We ran DFT-r2SCAN on Mg3PtAl3Ge2 (space group P-62m) and found that its crystallographic density D_x is 5.23 g/cm^3, its E_hull (compound itself excluded from the hull) is 6 meV/atom, its E_coh is 3.76 eV atom⁻¹ and its N(E_F) is 0.18 per eV per atom.
When a crystalline AlNb/a-HfO2 gate stack is calculated with r2SCAN with HSE06 band edges (remark: a learned potential made the glass; doubtful), the φ_Bp is 4.058 eV.
We ran r2SCAN+rVV10 on melt-quenched amorphous TiO2-Nb2O5-Bi2O3-SiO2 (molar ratio 71.2:14.1:8.6:6.1) (remark: a learned potential made the glass; this method failed its lab check; its conductivities tend to be low) and found that its Allen–Feldman (AF) thermal conductivity at T = 300 K is 0.930 W m-1 K-1 and its thermal diffusivity at 300 K is 0.384 mm²/s.
When Rh3Al16 (space group Ccce) is calculated with DFT-r2SCAN, the rigidity modulus is 58.9 GPa, the tensile modulus is 150 GPa, the transverse contraction ratio is 0.27, the crystallographic density D_x is 3.94 g/cm^3, the bulk modulus B is 108 GPa and the A_U is 0.56.
We ran DFT-r2SCAN on Ba3CaLa2Cu6O13 (space group Cm) and found that its theoretical band gap is 0.3 eV.
When orthorhombic molybdenum digermanide is calculated with DFT-r2SCAN, the reflectance (589 nm) is 47.37 %, the index of refraction at 589 nm is 5.118, the Im(ñ) at 589 nm is 1.212, the index of refraction at 193 nm is 1.890 and the Im(ñ) at 193 nm is 3.440.
We ran r2SCAN+rVV10 on CsTl2PaBr8 (space group P2/m) and found that its E above hull is 82 meV/atom, its E_coh is 3.45 eV atom⁻¹, its crystallographic density D_x is 5.12 g/cm^3 and its ΔH_f (incl. SOC) is -1.409 eV atom⁻¹.
We ran DFT-HSE06 on Mg3In2Se6 (space group R3) and found that its theoretical band gap is 2.0 eV.
We ran DFT-r2SCAN on MgHgZn2Te4 (space group P3m1) (under biaxial strain of -3% in the (0001) plane) and found that its theoretical minimum vertical band gap is 0.859 eV.
When electrons in PbTeO3 (space group P41) is calculated with HSE06 with spin–orbit coupling, the thermoelectric power at 600 K and a carrier density of 1e+18 cm⁻³ is -670 uV/K, the thermoelectric power at 600 K and a carrier density of 1e+19 cm⁻³ is -472 uV/K, the thermoelectric power at 600 K and a carrier density of 1e+20 cm⁻³ is -279 uV/K and the thermoelectric power at 600 K and a carrier density of 1e+21 cm⁻³ is -108 uV/K.
When C2/m Ga4GeO8 (001) grown on P-3m1 SrMg2N2 (0001) is calculated with r2SCAN+rVV10 with HSE06 band edges, the valence band offset E_v(film) − E_v(substrate) is -3.18 eV and the conduction band offset E_c(film) − E_c(substrate) is -1.88 eV.
We ran r2SCAN with spin–orbit coupling on electrons in the conduction band of Be2PN3 (space group Cmc21) and found that its highest power factor normalised by the relaxation time at 300 K is 15 ×10¹⁰ W/(m K² s), its highest power factor normalised by the relaxation time at 600 K is 48 ×10¹⁰ W/(m K² s) and its highest power factor normalised by the relaxation time at 900 K is 83 ×10¹⁰ W/(m K² s).